First-principles data

| compound | space group | functional | result |
|---|---|---|---|
| tetragonal tungsten bronze Nb₅O₁₅Sr₃ | - | DFT-r2SCAN | cell volume 613.2 Å³; number of formula units Z 2 |
| KEuPSe4 | P21/m | HSE06+D3 | unit cell volume (Z = 2) 385.1 Å³ |
| Ti-Au-Al compound TiAu₄Al₃ | #123 | DFT (LDA) | conventional cell volume 125.9 Å³; number of atoms in the cell 8 |
| Eu-Rh-Ga compound EuRhGa | #129 | DFT-HSE06 | unit cell volume 139.7 Å³; number of formula units Z 2 |
| Mo₂Tc₂C (molybdenum technetium carbide) | #166 | DFT-r2SCAN | volume of the unit cell (hexagonal axes, 15 atoms) 197.4 Å³; volume per atom 13.16 Å³ |
| KAlS₂ (potassium aluminum sulfide) | #19 | DFT-r2SCAN | conventional cell volume 402.4 Å³; number of formula units Z 4 |
| rutile (titanium dioxide) | - | LDA+U | unit-cell volume (6 atoms) 62.54 Å³; volume per atom 10.42 Å³ |
| Sc₃In₃TiSe₈ (scandium indium titanium selenide) | #166 | DFT-r2SCAN | volume of the unit cell (hexagonal axes, 45 atoms) 1168 Å³; volume per atom 25.96 Å³ |
| Ca₂OS₃Sr₂ | #44 | DFT-PBEsol | cell volume V (Z = 2) 360.4 Å³ |
| RbLiCd2Bi2 | P-3m1 | DFT-r2SCAN | unit cell volume 189.1 Å³; number of formula units Z 1 |
| BiMg₂Nb₃O₂₀Pb₄ | #38 | DFT-r2SCAN | cell volume V 766.2 Å³; number of atoms in the cell 60 |
| Li₃ScF₆ (lithium scandium fluoride) | #5 | DFT-r2SCAN | cell volume V 222.6 Å³; number of atoms in the cell 20 |
| TlThF₅ (thallium thorium fluoride) | #14 | DFT-r2SCAN | cell volume 461.4 Å³; number of atoms in the cell 28 |
| chalcopyrite CuInS2 | I-42d | vdW-DF-cx | volume of the unit cell 342.6 Å³; number of formula units Z 4; volume per atom 21.41 Å³ |
| Hf₂Mo₃N₅ (hafnium molybdenum nitride) | #166 | PET-OMAD-S (machine-learned potential) | volume of the unit cell (hexagonal axes, 30 atoms) 313.5 Å³ |
| spinel iron chromium sulfide | - | optB88-vdW | cell volume V (Z = 8) 968.8 Å³ |